DFT results

| crystal | space group | case | method | remark | result |
|---|---|---|---|---|---|
| Cs<sub>2</sub>InP<sub>2</sub>Rb | Ibam, #72 | - | r2SCAN+rVV10 | - | field gradient Vzz (P) -6.65 ×10²¹ V/m²; field gradient's asymmetry (P) 0.11 |
| As<sub>6</sub>Ca<sub>5</sub>Sn<sub>2</sub> | Pbam, #55 | Sb<sub>Sn</sub> center | HSE06 | - | transition level above valence band (+1/0) 0.63 eV; transition level below conduction band (+1/0) 0.17 eV |
| Mo<sub>0.5</sub>W<sub>0.5</sub>Te<sub>2</sub>/PtSeTe van der Waals heterostructure | - | - | r2SCAN+rVV10 with HSE06 band edges | this method failed a lab check: barrier for holes | hole barrier from the lower sheet into the upper 0.147 eV |
| PdScSi | P-6m2, #187 | - | r2SCAN-L | - | density of states within about 0.2 eV of the Fermi level 0.407 states/eV per atom |